## YPtAu2 (space group P4/mmm, no. 123)
optB86b-vdW results
unit cell volume (4 atoms): 75.56 Å³

## Ti4AlC2As (space group P-6m2)
PBEsol results
unit cell volume (Z = 1): 106.3 Å³

## NaVSe2 (space group R-3m)
MACE-MPA-0 (machine-learned potential) results
unit cell volume (hexagonal axes): 258.3 Å³
number of formula units Z: 3
volume per atom: 21.52 Å³

## TlCdCrCl6 (space group P312)
HSE06 results
unit cell volume: 265.6 Å³
number of formula units Z: 1